alpha-quartz SiO<sub>2</sub> by BKS (force field) → volume of the conventional unit cell 114.5 Å³, number of atoms in the cell 9
monoclinic CsAuTeSe<sub>2</sub> in C2/c by PET-OMat-S+D3(BJ) (machine-learned potential) → conventional cell volume (Z = 4) 649.5 Å³
trigonal Al<sub>2</sub>Ti<sub>2</sub>S<sub>7</sub> in P-3m1 by vdW-DF3-opt2 → unit cell volume (22 atoms) 421.5 Å³
orthorhombic RbTaV<sub>2</sub>O<sub>8</sub> in Pnma by r2SCAN → unit-cell volume 757.9 Å³, number of formula units Z 4